Simulation summary

With r2SCAN+U+rVV10, we obtain for NaMnI₃ (space group P2₁/m) an energy above hull of 40 meV/atom, a density of 4.49 g/cm³ and a formation energy with spin-orbit coupling of -1.041 eV/atom.
With r2SCAN+rVV10, we obtain for TlGa₂Cl₈ (space group C2/m) an energy above hull of 53 meV/atom, a cohesive energy of 2.97 eV/atom, a density of 3.39 g/cm³ and a formation energy with spin-orbit coupling of -1.233 eV/atom.
When PbZrO3 (Pbam) is measured, the density is 8.3 g/cm³. Calculations on PbZrO₃ (lead zirconium oxide) (space group R3̄c) with r2SCAN yield a density of 8.13 g/cm³.
Calculations on Pr₂Zn₃Ge₆ (space group Cmcm) with r2SCAN yield a shear modulus of 52.2 GPa, a Young's modulus of 129 GPa, a Poisson ratio of 0.23, a density of 6.92 g/cm³, a hydrostatic bulk modulus of 80.5 GPa and a universal anisotropy index of 0.06.
Calculations on Ca₂Hf₃O₈ (space group C2/m) (at 300 K) with r2SCAN yield a cubic forces at classical thermal displacements percent of harmonic of 15, a four phonon percent of heat carrying phonons scattering of 4 and a tunnelling percent of conductivity of 4.
With r2SCAN+rVV10, we obtain for FrCeCdSe3 (space group Cmcm) an energy above hull of 0.0 meV/atom, a density of 5.86 g/cm³ and a formation energy with spin-orbit coupling of -1.589 eV/atom.
Calculations on Ba₂IrPd₃Sb₄ (space group P4̄m2) with r2SCAN yield an interband ε2 (0.5 eV) of 41, an interband ε2 (0.75 eV) of 37, an interband ε2 (1 eV) of 27, an interband ε2 (1.25 eV) of 23, an interband ε2 (1.5 eV) of 13 and an interband ε2 (2 eV) of 9.0.
Calculations on Co4RhIr (space group F-43m) with r2SCAN yield a sizes of spin moments (with spin-orbit coupling, Co) of 2.11 μB, a sizes of spin moments (with spin-orbit coupling, Rh) of 0.89 μB, a sizes of spin moments (with spin-orbit coupling, Ir) of 0.84 μB and a net spin moment (with spin-orbit coupling) of 9.68 μB per formula unit.
Calculations on P63/mmc PtSn(10-11) on P-3m1 HfTe2(0001) with r2SCAN+rVV10 yield a work of separation of 0.865 J/m², a shortest distance across of 2.56 Å and a contact potential of 0.0212 eV.
With r2SCAN with HSE06 band edges, we obtain for interstitial Hf in Y4Hf3O12 (space group P-1) (remark: further charges may be stable) a zero phonon line (hole capture at charge +2) of 4.30 eV, a relaxation energy (hole capture at charge +2) of 0.83 eV, a mean phonon energy (hole capture at charge +2) of 59 meV, a lower bound on the Huang Rhys factor (hole capture at charge +2) of 14.2, a classical barrier to nonradiative capture (hole capture at charge +2) of 3.61 eV and an emission peak if radiative (hole capture at charge +2) of 3.47 eV.
With r2SCAN+SOC, we obtain for Rb₂Mg₂InCl₇ (space group I4/mmm) a valence spin splitting of 0.00 meV, a valence spin splitting coefficient α of 0.00 eV Å, a conduction spin splitting of 0.00 meV and a conduction spin splitting coefficient α of 0.00 eV Å.
With r2SCAN, we obtain for K₂PdF₈ (space group C2/m) a net magnetic moment of 0.00 μB per atom.
With r2SCAN+rVV10 and r2SCAN, we obtain for BaSr₃Bi₂O (space group I4mm) an electron Frohlich coupling of 0.830, an electron polaron binding of 18 meV, an electron polaron mass of 0.25 m_e, a hole Frohlich coupling of 1.11 and a hole polaron binding of 24 meV.
Calculations on Cd₇S₂Se₂Te₃ (space group R3m) with r2SCAN yield a lowest optical phonon at the zone centre (negative if imaginary) of 17.11 cm⁻¹.
Calculations on Cu₂SiS₃ (space group Cmc2₁) with PBEsol+D3 yield a volume of 16.8 Å³ per atom.
Calculations on CrAl₇ (space group Fm3̄m) with r2SCAN yield a field gradient Vzz (Cr) of 0.00 ×10²¹ V/m².
With PET-OMat-S (machine-learned potential), we obtain for ZrPt2O6 (space group P-31m) (remark: without LO-TO splitting) a highest zone-center phonon frequency of 702 cm⁻¹.
With r2SCAN, we obtain for TaNi₂Au (space group I4̄m2) a field gradient's asymmetry (Ta) of 0.00.
Calculations on FrCmTe2 (space group P63/mmc) with r2SCAN+rVV10 yield an energy above hull of 0.0 meV/atom, a density of 7.34 g/cm³, a net moment of 0.00 μB per formula unit and a formation energy with spin-orbit coupling of -1.525 eV/atom.
With r2SCAN+rVV10, we obtain for CsSrI₃ (cesium strontium iodide) (space group Cmcm) a hole mass (along b) of 1.6 m_e, a hole mass (along a) of 2.1 m_e and a hole mass (along c) of 7.1 m_e.
Calculations on a vanadium dopant on a Ge site in CaGeO₃ (calcium metagermanate) (space group P1̄) (site 2i at 0.28 0.77 0.5) with r2SCAN with HSE06 band edges yield an emission width at 300 K (hole capture at charge 0) of 0.76 eV.
With r2SCAN, we obtain for VMn₃Se₆ (space group R3̄) (+0.8% biaxial strain in the (0001) plane) a strain normal to the (0001) plane of -0.686 %.
Calculations on CuZrI₆ (space group C2) with HSE06 yield a sizes of the largest moments within atomic spheres (Cu) of 0.40 μB.
With r2SCAN+rVV10, we obtain for RbHoMgBr₆ (space group P3̄1c) a volume of 35.2 Å³ per atom.
Calculations on GeVO4 (space group I41md) with Boltzmann equation in r2SCAN+U yield a share of the lattice thermal conductivity that is tunnelling between modes at 300 K by the Boltzmann equation in r2SCAN+U of 3.48 % and a mean width of the phonons, as a share of their frequency, in r2SCAN+U at 300 K of 1.5 %.
Calculations on Cs₃KNp₂Te₆ (space group C2/m) with r2SCAN+rVV10 yield a cohesive energy of 3.63 eV/atom, a density of 5.58 g/cm³ and a formation energy with spin-orbit coupling of -1.276 eV/atom.
With HSE06, we obtain for Hᵢ in Ba₃Sc(CO₃)F₇ (space group Cmcm) a transition level above valence band (+1/-1) of 4.40 eV and a transition level below conduction band (+1/-1) of 2.74 eV.
With r2SCAN, we obtain for HfZnGa (space group C2/m) an electrons per atom (filled shells, Ga 4p) of 2.8 and a band centre from the Fermi level (filled shells, Ga 4p) of -3.37 eV.
Calculations on the HoAu₃Al₇(011̄2) surface (space group R3̄c) (half a plane of Al termination above Au, Al and Ho and, on the other side, half a plane of Al termination above Al and AuAl) with r2SCAN yield a mean surface energy of 1.46 J/m² and a mean tensile surface stress averaged over directions of 1.0 N/m.
Calculations on CoSbS₂ (space group R3̄m) with r2SCAN yield a reflectance (450 nm) of 58 %, a reflectance (550 nm) of 50 %, a reflectance (633 nm) of 51 % and a reflectance (650 nm) of 51 %.
Calculations on Pb2US4 (space group Pbam) with r2SCAN+rVV10 yield a formation energy of -1.13 eV per atom.
Calculations on RbYSnTe3 (space group P21/m) with r2SCAN+rVV10 yield a field gradient Vzz (Sn) of -8.66 ×10²¹ V/m² and a field gradient's asymmetry (Sn) of 0.42.